First-principles data

At the r²SCAN+rVV10 level, RbBaP (space group P4/nmm) shows a net moment of 0.00 μB/formula unit. According to r²SCAN+D4, LaSCl (space group P4/nmm) has a magnetic moment of 0.00 μB per formula unit. At the r2SCAN level, Co2Zr2TaN5 (space group C2/m) shows a total spin moment of 0.00 μB/formula unit. At the r2SCAN level, Pa2O5 (space group I4/m) shows a total magnetic moment per formula unit of 0.00 μB. At the r2SCAN level, V5SiC2 (space group Cmcm) shows a total spin moment per formula unit of 0.00 μB. At the r2SCAN level, VCr2Mn3 (space group P4/mmm) shows a total spin moment of 1.77 μB per formula unit. At the r²SCAN+rVV10 level, Zr2NCl2 (space group R-3m) shows a net magnetic moment of 0.00 μB per formula unit. At the PBEsol level, KTi2Bi2H (space group P4/mmm) shows a net magnetic moment of 0.00 μB per formula unit. According to r2SCAN, LaYMgO4 (space group P2_1/m) has a total spin moment per formula unit of 0.00 μB. At the HSE06 level, La7Y24InO48 (space group R-3) shows a net magnetic moment of 0.00 μB per formula unit. At the r²SCAN+U level, VAsO2 (space group C2/m) shows a net moment per formula unit of 0.00 μB. According to r²SCAN+rVV10, Al(OH)F2·H2O (space group Cmc2_1) has a magnetic moment of 0.00 μB per formula unit. At the r²SCAN+rVV10 level, V2Te3 (space group R-3c) shows a total spin moment of 4.05 μB/formula unit. At the r²SCAN+D4 level, Li7Bi2S3Br7 (space group P3m1) shows a magnetic moment per formula unit of 0.00 μB. According to HSE06, zircon-type DyVO4 (remark: other calculations of this phase find no net moment) has a net magnetic moment of 5.00 μB/formula unit. At the PBEsol+U level, Cs4CdFeF8 (space group Cmmm) (remark: another spin order may be lower) shows a total magnetic moment of 4.00 μB/formula unit.